| Compound | Space group | Method | Unscreened plasma energy of the conduction electrons [eV] | Lowest bare plasma energy over all polarisations [eV] | Fraction of incident sunlight absorbed by an opaque specimen [%] | Daylight transmission at 10 nm thickness [%] | Hyperbolic window width [eV] | Absorptive part ε2 of the interband dielectric function averaged from 800 to 2500 nm |
|---|---|---|---|---|---|---|---|---|
| MoPd₂Pt | I4/mmm, tetragonal | r2SCAN | 5.32 | 3.34 | 32 | 8 | 0.00 | 48 |